Within r²SCAN+rVV10, KC6O3NH2Cl2 (P-1) is found to have a ΔEf of -0.40 eV/atom.